Calculated properties

* Na3LaO3 (sodium lanthanum oxide) (P-31m, trigonal): DFT-HSE06 cell volume 220.2 Å³, number of atoms in the cell 14